DFT results

Task: estimate the DFT (r2SCAN) result for Ca5Ba3Na2B6N12 in P-1.
Answer: conventional cell volume 424.2 Å³ and number of formula units Z 1

Q: What does DFT (PBE) give for diamond-cubic Ge in Fd-3m?
A: The conventional cell volume (8 atoms) is 191.0 Å³ and the volume per atom is 23.87 Å³.